First-principles data

rhombohedral Bi1 Br6 Li2 Na1 [#148], +1.5% isotropic strain within the (0001) plane; PBEsol; E_strain 1.484 meV per atom; mean biaxial stress (tension positive) 0.537 GPa
antifluorite K2ReCl6 [Fm-3m], +3% uniaxial strain along [001]; MACE-MPA-0 (machine-learned potential) (remark: not the ground state); E_strain 1.124 meV per atom; tension-positive uniaxial stress 0.423 GPa
chalcopyrite CdSnAs₂ [#122], +3% uniaxial strain parallel to [110]; HISS (remark: doubtful: the k-mesh, or the interpolation on it, may be too coarse); E_strain 6.818 meV per atom; tension-positive uniaxial stress 2.448 GPa
trigonal Mg3 S1 Te2 [#164], -1% isotropic strain within the (101̄0) plane; r2SCAN; E_strain 1.721 meV per atom; mean biaxial stress (tension positive) -1.205 GPa
ZrTiSSe3 [Pm], +0.5% uniaxial strain along [001]; r2SCAN+rVV10; E_strain 0.166 meV per atom; tension-positive uniaxial stress 0.580 GPa
monoclinic Al1 As3 N1 Sb3 [#8], -3% isotropic strain within the (001) plane; r2SCAN (remark: doubtful: it relaxed to a cell whose proportions differ from the given one's by over 8%); E_strain 10.26 meV per atom; mean biaxial stress (tension positive) -2.254 GPa
trigonal ordered Cd₀.₅Zn₀.₅O [#156], -0.5% uniaxial strain parallel to [11̄00]; PBEsol+D3; E_strain 0.090 meV per atom; tension-positive uniaxial stress -0.401 GPa
tetragonal In3 Ru1 [#136], +1.2% isotropic strain within the (110) plane; PET-OMat-S (machine-learned potential); E_strain 3.088 meV per atom; mean biaxial stress (tension positive) 1.767 GPa
half-Heusler LiZnAs [#216], under uniaxial strain of +2% in the [110] direction, other dimensions fixed; SCAN+rVV10; E_strain 2.451 meV per atom; tension-positive uniaxial stress 2.339 GPa
monoclinic Al9 Cu2 [#14], +6.75% shear, axes [010] and [100]; r2SCAN (remark: doubtful); E_strain 7.284 meV per atom
cubic C1 S2 [#205], -0.8% isotropic strain within the (001) plane; rev-vdW-DF2; E_strain 0.152 meV per atom; mean biaxial stress (tension positive) -0.065 GPa
BaCu2InSe3S [Cm], -4.5% uniaxial strain along [010]; PET-MAD-S 1.6 (machine-learned potential); E_strain 8.851 meV per atom; tension-positive uniaxial stress -2.404 GPa
rock-salt TaC, +3% uniaxial strain parallel to [111]; PET-MAD-S 1.6 (machine-learned potential); E_strain 7.320 meV per atom; tension-positive uniaxial stress 7.462 GPa
orthorhombic Ba1 Bi2 Ca1 Zn1 [#36], +0.5% isotropic strain within the (001) plane; PET-OMAD-S+D3(BJ) (machine-learned potential); E_strain 0.581 meV per atom; mean biaxial stress (tension positive) 0.581 GPa
tetragonal Cs1 Cu1 K4 O2 Se1 [#123], -0.75% uniaxial strain parallel to [001]; mBEEF; E_strain 0.383 meV per atom; tension-positive uniaxial stress -0.363 GPa
VMn2Ge [P4/mmm], +1.2% biaxial strain in the (100) plane; MACE-MPA-0 (machine-learned potential); E_strain 2.962 meV per atom; mean biaxial stress (tension positive) 3.127 GPa